First-principles data

G0W0 with the Bethe-Salpeter equation (from r2SCAN) run on C10N2SeF6 (P2_1, No. 4) finished: energy of the lowest direct exciton by G0W0 and the Bethe-Salpeter equation = 2.99 eV, computed binding energy of the exciton that the optical gap counts = 1.12 eV
G0W0 with the Bethe-Salpeter equation (from r2SCAN) run on ZrGe2O6 (P-31m) finished: energy of the lowest direct exciton by G0W0 and the Bethe-Salpeter equation = 5.38 eV, computed binding energy of the exciton that the optical gap counts = 0.73 eV